Computed values

We ran DFT (r2SCAN) on NaEuCu2F8 in I422 (at 300 K) and found that its frequency below which phonons contribute 50% of κL is 49 1/cm and its frequency below which phonons contribute 90% of κL is 144 1/cm.
We ran r²SCAN+U on PdF2-type CoF2 (T/K = 600) and found that its frequency below which phonons contribute 50% of κL is 79 1/cm and its frequency below which phonons contribute 90% of κL is 219 1/cm.
When SrCaSn2O6 in Pmc21 (at 300 K) is calculated with DFT (r2SCAN), the frequency below which phonons contribute 50% of κL is 70 1/cm and the frequency below which phonons contribute 90% of κL is 238 1/cm.
We ran r²SCAN+rVV10 on Ba2HfTe2S2 in #139 (T/K = 600) and found that its frequency below which phonons contribute 50% of κL is 42 1/cm and its frequency below which phonons contribute 90% of κL is 135 1/cm.